DFT results

r²SCAN predicts that zinc incorporated on the gallium sublattice in MgIn9Ga2 intermetallic (#123) (substitution level 1/4) has an average distance from the dopant site to its 12 nearest neighbors of 3.221 Å and a change in average atomic volume of -0.385 %.